Calculated properties

We ran Boltzmann equation in r2SCAN, with O's mass set to 200 on tetragonal V8O in P42/mnm (temperature: 300, mass of: O, mass: 200.0) and found that its mean relative phonon linewidth at 300 K (BTE, r2SCAN, one element's mass changed) is 0.43 %, its coherence fraction κ_C/(κ_P + κ_C) at 300 K from r2SCAN BTE calculations with one element's mass modified is 1.60 %, its four-phonon scattering fraction for heat-carrying modes at 300 K from the Boltzmann transport equation with r2SCAN and an altered atomic mass for one element is 4.1 % and its phonon mean free path at 50% cumulative lattice thermal conductivity at 300 K (BTE, r2SCAN, one element's mass changed) is 34.0 nm.